[r2SCAN+rVV10] Cs₆MnTe₄ (P6₃mc): avg. Bader vol. (Cs) = 41.7 Å3, avg. Bader vol. (Mn) = 17.5 Å3, avg. Bader vol. (Te) = 58.5 Å3
[r2SCAN+rVV10] Ca₂As (Fm3̄m): avg. Bader vol. (Ca) = 16.5 Å3, avg. Bader vol. (As) = 50.8 Å3
[r²SCAN] Cs₂NaCaF₆ (Fm3̄m): avg. Bader vol. (Cs) = 33.0 Å3, avg. Bader vol. (Na) = 7.8 Å3, avg. Bader vol. (Ca) = 11.3 Å3, avg. Bader vol. (F) = 16.5 Å3
[r²SCAN] HfRuGe₂ (Pbam): avg. Bader vol. (Hf) = 13.9 Å3, avg. Bader vol. (Ru) = 17.0 Å3, avg. Bader vol. (Ge) = 16.8 Å3
[r²SCAN] ZrAu5Zn4 (P4/mmm): avg. Bader vol. (Zr) = 14.4 Å3, avg. Bader vol. (Au) = 20.8 Å3, avg. Bader vol. (Zn) = 11.5 Å3
[r2SCAN+rVV10] KGa₂PaBr₈ (P2/m): avg. Bader vol. (K) = 21.8 Å3, avg. Bader vol. (Ga) = 25.6 Å3, avg. Bader vol. (Pa) = 19.1 Å3, avg. Bader vol. (Br) = 41.7 Å3
[r²SCAN] Y₂Nb₄Ga₃C₃ (C2/c): avg. Bader vol. (Y) = 15.1 Å3, avg. Bader vol. (Nb) = 14.2 Å3, avg. Bader vol. (Ga) = 21.7 Å3, avg. Bader vol. (C) = 12.8 Å3
[r²SCAN] CaRhGe (P4/nmm): avg. Bader vol. (Ca) = 14.9 Å3, avg. Bader vol. (Rh) = 19.3 Å3, avg. Bader vol. (Ge) = 26.4 Å3
[r²SCAN] Ca₃Ag₂Al₄ (C2/m): avg. Bader vol. (Ca) = 14.4 Å3, avg. Bader vol. (Ag) = 31.5 Å3, avg. Bader vol. (Al) = 24.5 Å3
[r2SCAN+rVV10] CrSe₂ (P6₃/mmc): avg. Bader vol. (Cr) = 10.1 Å3, avg. Bader vol. (Se) = 25.3 Å3
[r²SCAN] Hf₄AlP (I422): avg. Bader vol. (Hf) = 18.2 Å3, avg. Bader vol. (Al) = 17.3 Å3, avg. Bader vol. (P) = 22.5 Å3
[r²SCAN] DyNiBi (F-43m): avg. Bader vol. (Dy) = 17.3 Å3, avg. Bader vol. (Ni) = 17.4 Å3, avg. Bader vol. (Bi) = 31.7 Å3
[r2SCAN+rVV10] CsScUS5 (Cmcm): avg. Bader vol. (Cs) = 34.9 Å3, avg. Bader vol. (Sc) = 10.2 Å3, avg. Bader vol. (U) = 18.4 Å3, avg. Bader vol. (S) = 28.3 Å3
[r²SCAN] Zn₂Sn₃O₈ (C2/m): avg. Bader vol. (Zn) = 10.5 Å3, avg. Bader vol. (Sn) = 10.0 Å3, avg. Bader vol. (O) = 13.7 Å3
[r2SCAN+U+rVV10] CrXeF₆ (P2₁/c): avg. Bader vol. (Cr) = 6.5 Å3, avg. Bader vol. (Xe) = 31.5 Å3, avg. Bader vol. (F) = 14.6 Å3
[r²SCAN] YPdAg₂ (I4/mmm): avg. Bader vol. (Y) = 14.3 Å3, avg. Bader vol. (Pd) = 21.5 Å3, avg. Bader vol. (Ag) = 19.8 Å3
[r2SCAN+U] BiNiIn₂O₆ (R3): avg. Bader vol. (Bi) = 15.6 Å3, avg. Bader vol. (Ni) = 9.4 Å3, avg. Bader vol. (In) = 12.1 Å3, avg. Bader vol. (O) = 13.0 Å3
[r2SCAN+U] MgMn₅O₈ (I4̄m2): avg. Bader vol. (Mg) = 5.4 Å3, avg. Bader vol. (Mn) = 8.8 Å3, avg. Bader vol. (O) = 13.3 Å3
[r²SCAN] CaIrVO₆ (C2/c): avg. Bader vol. (Ca) = 12.2 Å3, avg. Bader vol. (Ir) = 11.3 Å3, avg. Bader vol. (V) = 6.3 Å3, avg. Bader vol. (O) = 13.5 Å3
[r2SCAN+rVV10] Ca₂Sn₂As₃ (C2/m): avg. Bader vol. (Ca) = 15.0 Å3, avg. Bader vol. (Sn) = 26.9 Å3, avg. Bader vol. (As) = 35.4 Å3
[r²SCAN] WPt₆In (P4/mmm): avg. Bader vol. (W) = 12.5 Å3, avg. Bader vol. (Pt) = 16.7 Å3, avg. Bader vol. (In) = 13.3 Å3
[r²SCAN] Ca2La3N4 (C2/m): avg. Bader vol. (Ca) = 15.1 Å3, avg. Bader vol. (La) = 24.7 Å3, avg. Bader vol. (N) = 18.7 Å3
[r²SCAN] SnV₃S₆ (P6₃/mcm): avg. Bader vol. (Sn) = 24.7 Å3, avg. Bader vol. (V) = 9.3 Å3, avg. Bader vol. (S) = 23.9 Å3
[r²SCAN] Y₂RhSi₃ (Fmmm): avg. Bader vol. (Y) = 15.2 Å3, avg. Bader vol. (Rh) = 24.2 Å3, avg. Bader vol. (Si) = 20.3 Å3